Crystal & Symmetry & Case & Functional & Frequency below which heat is carried in 100 nm grains (50%) [cm-1] & Frequency below which heat is carried in 100 nm grains (90%) [cm-1] \\
\hline
In2GaVO6 & R3 & at 600 K & r2SCAN+U & 79 & 209 \\
K2Zn(SeO3)2 & R-3m & at 300 K & r2SCAN meta-GGA & 74 & 214 \\
Na$_2$MgSiO$_4$ & Pc & 600 K & r2SCAN meta-GGA & 75 & 199 \\
SmCrO$_3$ & Pnma & 600 K & r2SCAN+U & 72 & 300 \\
AuAsO$_2$ & C2 & 300 K & r2SCAN+rVV10 & 45 & 182 \\
TaMnCoGa & F$\bar{4}$3m & 600 K & r2SCAN meta-GGA & 107 & 210 \\
YMnGeO5 & P-1 & at 600 K & r2SCAN+U & 86 & 407 \\
InSe & C2/m & 300 K & r2SCAN+rVV10 & 42 & 90 \\
SrZr$_4$N$_6$ & Cmcm & 600 K & r2SCAN meta-GGA & 116 & 283 \\
BaDy$_2$MnO$_5$ & Pnma & 600 K & r2SCAN+U & 55 & 271 \\
La$_4$Ga$_6$O$_{15}$ & Ima2 & 300 K & r2SCAN meta-GGA & 56 & 299 \\
Mg$_2$InMoO$_6$ & P1 & 600 K & r2SCAN+U & 80 & 253 \\
wurtzite AlP & P63mc & at 600 K & r2SCAN meta-GGA & 147 & 265 \\
Cd$_2$TeSe & R3m & 300 K & r2SCAN+rVV10 & 34 & 89 \\
minrecordite CaZn(CO$_3$)$_2$ & - & 600 K & r2SCAN meta-GGA & 85 & 231 \\
SrNi$_2$F$_8$ & C2 & 300 K & r2SCAN+U & 64 & 349 \\